{"formula": "PtOF2", "sg": "Pca21", "case": "N replacing O (NO), in equilibrium with the phases into which the crystal would decompose", "xc": "r2SCAN+rVV10 with HSE06 band edges", "formation energy with Fermi level at valence band top (charge 0) [eV]": 2.06, "formation energy with Fermi level at valence band top (charge -1) [eV]": 4.56}
{"formula": "Ba2CuWO6", "sg": "I4/mmm", "xc": "GW (G0W0 from r2SCAN)", "quasiparticle weight at valence top": 0.68, "quasiparticle weight at conduction bottom": 0.65}
{"formula": "white tin (Sn)", "case": "+1% uniaxial strain along [001], other dimensions held", "xc": "LDA+SOC", "density of states within about 0.2 eV of the Fermi level [states/eV per atom]": 0.464, "mean Fermi velocity [10⁵ m/s]": 12.50, "energy relative to the unstrained cell [meV/atom]": 0.720, "uniaxial stress, positive in tension [GPa]": 0.956}
{"formula": "cattierite (CoS2)", "case": "(201) surface plane", "xc": "r2SCAN+rVV10", "surface energy [J/m²]": 1.09}
{"formula": "Li2BaGeSe2S2", "sg": "Fmm2", "xc": "DSH", "calculated smallest direct gap [eV]": 3.650}
{"formula": "KSr2Si4O10F", "sg": "P21/c", "xc": "r2SCAN meta-GGA", "shear modulus [GPa]": 26, "Young's modulus [GPa]": 69}
{"formula": "In3AlAsSb3", "sg": "R3m", "xc": "DFT (PBEsol)", "shear modulus (Hill average) [GPa]": 23.17, "Young's modulus (Hill average) [GPa]": 59.84, "elastic constant C11 [GPa]": 82.50, "elastic constant C12 [GPa]": 32.63, "elastic constant C13 [GPa]": 27.48, "elastic constant C33 [GPa]": 89.55}
{"formula": "B2 YRh", "sg": "Pm-3m", "xc": "DFT (PBEsol)", "elastic constant C44 [GPa]": 40.84, "Poisson's ratio (Hill average)": 0.359, "longitudinal speed of sound in a polycrystal [km/s]": 4.570, "transverse speed of sound in a polycrystal [km/s]": 2.146, "elastic Debye temperature [K]": 267.9}
{"formula": "CrNi2B4", "sg": "Immm", "xc": "r2SCAN meta-GGA", "log moment slope with log volume": 2.08, "hydrostatic bulk modulus [GPa]": 254}
{"formula": "KNaS", "sg": "Pnma", "xc": "GW (G0W0 from r2SCAN)", "calculated least direct gap [eV]": 4.68, "quasiparticle weight at valence top": 0.77, "quasiparticle weight at conduction bottom": 0.83}
{"formula": "LaBiO4", "sg": "P21/c", "xc": "r2SCAN meta-GGA", "vibrational free energy (50 K) [meV/atom]": 55, "vibrational free energy (100 K) [meV/atom]": 53, "vibrational free energy (200 K) [meV/atom]": 41, "vibrational free energy (298 K) [meV/atom]": 21, "vibrational free energy (600 K) [meV/atom]": -79, "vibrational free energy (1000 K) [meV/atom]": -269}
{"formula": "irarsite (IrAsS)", "sg": "P213", "xc": "r2SCAN meta-GGA", "remark": "signs depend on the cell's orientation", "electrons' part of the Pockels coefficient (r41) [pm/V]": 0.06}